First-principles data

crystal; theory; remark; result
B13C2(0001)/Au(111) junction; r²SCAN+rVV10; -; "work of separation (WoS) 2.98 J/m2; closest atomic contact across the interface 2.16 angstrom; ΔΦ (film relative to the substrate) 0.0641 eV"
CoSi(100)/InGaP2(100) [zincblende (110)] junction; r²SCAN+rVV10; this method failed a lab check: work of separation; work of separation (WoS) 1.59 J/m2
Ni(001) on TiN(110) (rock salt structure); r²SCAN+rVV10; -; "interfacial cleavage energy 3.91 J/m2; work of adhesion (capped at twice the metal surface energy) 3.91 J/m2; Young–Dupré contact angle 70.1 degrees; interfacial distance 1.95 angstrom"
InSe(0001) [P6_3/mmc]/YVO4(100) junction; r²SCAN+rVV10; -; "work of separation (WoS) 0.28 J/m2; closest atomic contact across the interface 3.07 angstrom; interface dipole (ID) 0.07 eV"